InAl2NP2 in Imm2 was studied in r2SCAN+D4, where its unit cell volume (Z = 2) equals 217.6 Å³.
NbO4V in I41md was studied in r2SCAN+U, where its conventional cell volume (24 atoms) equals 266.2 Å³ and its volume per atom equals 11.09 Å³.